Simulation summary

Ce$_2$Mn$_3$Cu$_9$As$_7$ (P$\bar{6}$); DFT (r2SCAN); maximum integrated spin magnetization within an atomic sphere: 4.09 μ_B
CH2ClF (P21); r²SCAN+rVV10; per-atom electron population of the occupied C(2p) states: 2.5; centre of gravity of the occupied C 2p states with respect to the top of the valence band: -5.22 eV; per-atom electron population of the occupied H(1s) states: 0.7; centre of gravity of the occupied H 1s states with respect to the top of the valence band: -5.23 eV; per-atom electron population of the occupied Cl(3p) states: 5.1; centre of gravity of the occupied Cl 3p states with respect to the top of the valence band: -1.35 eV